Simulation summary

With PBEsol, we obtain for Ni10PdMn (No. 12) a wavenumber of the lowest-lying optical phonon at the Brillouin zone centre (negative if imaginary) of 118.6 cm-1.
With r2SCAN, we obtain for a (100) slab of Sn2Sb2Se5 (No. 62) a specific surface energy of 0.1 J/m2.
With r2SCAN+rVV10 shifted to the HSE06 gap, we obtain for RhNaKCl6 (No. 149) a calculated absorption threshold measured from the band-gap energy of 0.21 eV, a direct absorption edge (α = 10 μm⁻¹) of 1.53 eV, a coefficient of direct absorption for 589 nm light of 6.9 per μm and a photovoltaic efficiency limit of a 0.5 μm film from direct optical transitions of 25.2 %.
With r2SCAN, we obtain for NbO2 (No. 14) an average vibrational frequency of the niobium atoms of 232 cm-1 and an average vibrational frequency of the oxygen atoms of 441 cm-1.